Within DFT (PBE), antifluorite K2Se (space group Fm-3m) is found to have an electron effective mass m* of 0.32 m₀.

Within DFT (PBEsol), B2AsSb (space group R3m) ((11-20) plane strained biaxially by +4.5%) is found to have a unit-cell edge length a of 3.656 angstrom, a c of 18.19 angstrom, a density of 5.318 g/cm³, a mean nearest-neighbour distance of 2.166 angstrom, a smallest first-neighbour distance of boron of 2.128 angstrom and a maximum first-shell B–neighbour separation r_max of 2.374 angstrom.

NaLu(SeO4)2 (space group C2/m) was studied in hybrid DFT (HSE06), where its formation enthalpy equals -1.6 eV atom⁻¹.

Within DFT (PBE), rocksalt RbH (space group Fm-3m) is found to have a shear modulus (VRH average) of 8.55 GPa, a Young's modulus (Voigt–Reuss–Hill average) of 20.51 GPa, a single-crystal elastic constant C11 of 24.13 GPa, a single-crystal elastic constant C12 of 5.03 GPa and a single-crystal elastic constant C44 of 7.94 GPa.

Within r²SCAN+D3(BJ), a two-dimensional crystal of MoPI (space group P6_3mc) (thickness 1 layer) is found to have a cleaving energy of 0.9 J m⁻².

RbTlO (space group C2/m) was studied in r²SCAN+rVV10, where its atomic volume equals 25 Å³/atom.

Within DFT (PBEsol), ZrPdSi (space group F-43m) (remark: doubtful) is found to have an atomic volume of 18 Å³/atom.

CsCl-type RhIn (space group Pm-3m) was studied in revPBE, where its N(E) within ~0.2 eV of EF equals 0.607 states/eV per atom and its ⟨vF⟩ equals 3.888 10⁵ m/s.